Simulation summary

L11 AgSbTe₂ by r2SCAN+rVV10, for the best-conducting or the mean polarisation (remark: above a zero of ε1 at 0.44 eV that is too damped to count) -> lowest plasmon excitation energy (polarization-averaged or polarized along the best-conducting direction) 6.53 eV